Computed values

Q: What does DFT-r2SCAN give for monoclinic Ba(BF4)2 (C2/m)?
A: The total magnetic moment per formula unit is 0.00 μB.

Task: estimate the DFT-r2SCAN result for tetragonal ThCo2As2 (P4/nmm) (remark: the magnetic order is undecided).
Answer: net magnetic moment 0.00 μB per formula unit

Q: What does DFT-r2SCAN give for Be2AlSbO6 (C2)?
A: The total spin moment is 0.00 μB per formula unit.

Task: estimate the DFT-PBEsol result for Mn2CoGa (F-43m) (remark: doubtful).
Answer: magnetic moment 2.02 μB per formula unit

Q: What does DFT-r2SCAN give for orthorhombic Fe6Pd5Pt (Immm)?
A: The magnetic moment is 21.0 μB per formula unit.

Q: What does PBE+U give for trigonal LiNiFeF6 (P321) (remark: another spin order may be lower)?
A: The total magnetic moment is 3.00 μB/formula unit.

Q: What does r2SCAN+rVV10 give for orthorhombic Cu3NbSe2S2 (Cmm2)?
A: The net magnetic moment per f.u. is 0.00 Bohr magnetons.

Q: What does DFT-r2SCAN give for tetragonal Ca2MnIrSi2 (P-4m2)?
A: The magnetic moment is 2.8 μB per formula unit.

Task: estimate the PBE+U result for trigonal Cs2Ni2Si2O7 (P-31m).
Answer: net magnetic moment 0.00 μB per formula unit

Task: estimate the DFT-r2SCAN result for tetragonal MgMnSn (P4/nmm) (remark: other calculations of this phase find no net moment).
Answer: magnetic moment 3.92 μB per formula unit

Q: What does DFT-r2SCAN give for rhombohedral Sc2Fe3Al (R-3m)?
A: The magnetic moment is 0.00 μB per formula unit.

Task: estimate the DFT-r2SCAN result for Hf3OsAu2Al (Cmcm).
Answer: total spin moment 0.00 μB per formula unit

Q: What does vdW-DF2 give for rhombohedral CrF3 (R-3c) (remark: in its own antiferromagnetic order)?
A: The total spin moment is 0.00 μB/formula unit.

Q: What does DFT-PBEsol give for triclinic Pd8Ni3Pt (P1) (remark: another spin order may be lower)?
A: The total spin moment per formula unit is 5.45 μB.

Q: What does DFT-r2SCAN give for monoclinic Na3CrH6 (C2/m) (remark: another spin order may be lower)?
A: The net magnetic moment is 3.0 μB per formula unit.

Q: What does DFT-PBE give for rhombohedral Y3CrCu5 (R-3) (remark: another spin order may be lower)?
A: The net magnetic moment is 3.65 μB/formula unit.

Task: estimate the DFT-r2SCAN result for trigonal Ti2Nb3Ge3 (P3) (remark: the magnetic order is undecided).
Answer: net magnetic moment 0.00 μB/formula unit

Task: estimate the DFT-r2SCAN result for Hg2Os2O7 pyrochlore.
Answer: total magnetic moment 0.00 μB per formula unit

Q: What does r2SCAN+rVV10 give for rhombohedral LiTaB3 (R-3m)?
A: The magnetic moment is 0.00 μB per formula unit.

Task: estimate the DFT-r2SCAN result for ScAgC (P21/m).
Answer: magnetic moment 0.00 μB/formula unit

Task: estimate the DFT-PBE result for tetragonal LaCr4C4 (P42/n).
Answer: total spin moment 0.00 μB/formula unit

Task: estimate the DFT-HSE06 result for monoclinic RbBeAs (C2/m).
Answer: total magnetic moment 0.00 μB/formula unit

Q: What does DFT-r2SCAN give for MgHgSe2 (I-42d)?
A: The magnetic moment is 0.00 μB/formula unit.

Task: estimate the HISS result for orthorhombic NiCu (Pmmn) (remark: other calculations of this phase find no net moment).
Answer: net magnetic moment 0.96 μB/formula unit